DFT results

r2SCAN+rVV10 run on BaAu₃Bi (No. 12) finished: quadrupole coupling size (Bi) = 663 MHz, highest NQR line (Bi) = 111 MHz
r2SCAN+rVV10 with HSE06 band edges run on BiIn₂GaS₆ (No. 11), antisite In on the Bi sublattice (In_{Bi}) (remark: further charges may be stable) finished: transition level above valence band (0/-1) = 1.98 eV, transition level below conduction band (0/-1) = 0.74 eV, transition level above valence band (-1/-2) = 2.25 eV, transition level below conduction band (-1/-2) = 0.47 eV
r2SCAN run on Cd₃Zn₃Se₅Te (No. 156) finished: mean electron mass = 0.11 m_e
r2SCAN with HSE06 band edges run on CaY₂O₄ (No. 63), O-site F (F_{O}), site 4c at 0 0.47 0.25, in the growth that favours it most (remark: further charges may be stable) finished: formation energy with Fermi level in mid gap = -1.87 eV
r2SCAN run on Mg₆CdZnS₈ (No. 123) finished: volume = 17.9 Å³/atom
r2SCAN+rVV10 run on C₁₀H₁₇N₃PbS₂ (No. 2) finished: field gradient Vzz (Pb) = 8.47 ×10²¹ V/m², field gradient's asymmetry (Pb) = 0.91
RPBE run on monoclinic Cu₆Sn₅, (112) facet finished: adsorption energy of CO by RPBE = -0.46 eV, adsorption energy of COOH by RPBE = -0.06 eV, adsorption energy of CO less that of COOH by RPBE = -0.40 eV
B1WC run on B3Si (Imma), Cl substituting for B (site 2 of 4), 1 in 48 finished: computed gap between filled and empty levels = 0.951 eV
HSE06 with spin–orbit coupling run on ordered In₀.₇₅Al₀.₂₅Sb (No. 121) finished: undoped conductivity over relaxation time (600 K) = 0.0049 ×10¹⁸ per Ω m s, undoped conductivity over relaxation time (900 K) = 0.070 ×10¹⁸ per Ω m s
r2SCAN+rVV10 run on ordered TiSe₀.₅S₁.₅ (No. 164) finished: density = 3.75 g/cm³, energy above competing phases = 4 meV/atom, cohesive energy = 5.09 eV/atom, states at Fermi level = 0.05 per eV per atom
r2SCAN run on Sr₃In₉Sn₂ (No. 71) finished: mean Bader basin volume (Sr) = 21.8 Å³, mean Bader basin volume (In) = 30.5 Å³, mean Bader basin volume (Sn) = 32.5 Å³
r2SCAN run on Ba₃Zn₂Ga₄ (No. 187) finished: net moment = 0.01 μB/atom
HSE06 run on NaLi3Zn4F12 (Im-3) finished: computed band gap = 6.59 eV
r2SCAN run on MgZrSn (No. 62) finished: field gradient Vzz (Mg) = -0.31 ×10²¹ V/m², field gradient's asymmetry (Mg) = 0.80, quadrupole coupling size (Mg) = 1.48 MHz, highest NQR line (Mg) = 0.404 MHz, field gradient Vzz (Zr) = -1.28 ×10²¹ V/m², field gradient's asymmetry (Zr) = 0.64
r2SCAN+rVV10 run on Sr(OH)₂·H₂O (No. 26) finished: hole mass (along c) = 2.6 m_e, hole mass (along a) = 2.8 m_e, hole mass (along b) = 42 m_e
r2SCAN run on La₃RhGa (No. 12) finished: states at the Fermi level per eV per atom of its element (La 5d) = 0.79, states at the Fermi level per eV per atom of its element (La 4f) = 0.10, states at the Fermi level per eV per atom of its element (Rh 4d) = 0.20, states at the Fermi level per eV per atom of its element (Ga 4s) = 0.039, states at the Fermi level per eV per atom of its element (Ga 4p) = 0.36
r2SCAN run on LiMgIn (No. 194) finished: volume = 20.3 Å³/atom
r2SCAN run on ReGa₃ (No. 136) finished: reflectance (450 nm) = 38 %, reflectance (550 nm) = 37 %, reflectance (633 nm) = 40 %, reflectance (650 nm) = 41 %
r2SCAN's bands fitted to HSE06's (with spin-orbit coupling) run on AgAuSiSe3 (Cc), temperature: 600, bands: hse06, carriers: electrons, doping: 19 finished: band gap of the bands used, in HSE06 with spin-orbit coupling = 2.40 eV
PBEsol run on TiFe3Al2 (P4/mmm), -3.6% biaxial strain in the (001) plane finished: lattice constant a = 2.778 Å, lattice constant c = 8.847 Å, density = 6.553 g/cm³, mean distance to the nearest neighbour = 2.451 Å, shortest distance from Ti to its first shell of neighbours = 2.455 Å, longest distance from Ti to its first shell of neighbours = 2.455 Å
r2SCAN+rVV10 run on Ca(100)/WO₃(001) finished: shortest distance across = 2.24 Å, interface dipole = -3.12 eV
PBEsol run on BiSbO₃ (No. 33), -3% uniaxial strain along [100] finished: lowest optical phonon at the zone centre (negative if imaginary) = 32.16 cm⁻¹, mean electronic relative permittivity = 5.724, long-wavelength refractive index (mean over directions) = 2.393
HSE06 with spin–orbit coupling run on Ca₃Mg₂Cu₂As₄ (No. 164) finished: undoped carriers of each sign (600 K) = 1.1e+16 per cm³, undoped carriers of each sign (900 K) = 3.7e+17 per cm³
r2SCAN run on Sr3Ir4Ga2 (C2/m) finished: elastic constant (C11) = 121 GPa, elastic constant (C12) = 43.5 GPa, elastic constant (C13) = 58.2 GPa, elastic constant (C22) = 181 GPa, elastic constant (C23) = 92.4 GPa, elastic constant (C33) = 157 GPa
r2SCAN+rVV10 shifted to the HSE06 gap run on C6PF15 (R-3) finished: refractive index at long wavelengths = 1.49, electronic permittivity = 2.22, refractive index at 589 nm = 1.50, birefringence at long wavelengths = 0.033, birefringence at 589 nm = 0.037, Abbe number = 63
r2SCAN+U run on V5O12 (C2), at 300 K finished: cubic forces at classical thermal displacements percent of harmonic = 16, four phonon percent of heat carrying phonons scattering = 33, tunnelling percent of conductivity = 37
HSE06 run on K₂Pt₃PuO₁₂ (No. 166) finished: computed gap of one spin = 2.56 eV
PET-OMat-S (machine-learned potential) run on CoNiCu3 (I4mm) finished: volume = 11.4 Å³/atom
rev-vdW-DF2 run on P₂Cl₄ (tetrachlorodiphosphine) (No. 14) finished: lattice energy = 68.9 kJ/mol
r2SCAN+rVV10 run on anti-K2NiF4-type Ba₄As₂O, (001) facet, terminated by Ba over As finished: outer atoms move out from slab middle (Ba) = 0.02 Å
PBEsol run on Sr₃SSe₂ (No. 71) finished: static permittivity = 11.7
HSE06 run on TaSi₄C₅ (No. 8) finished: energy of formation = 0.66 eV/atom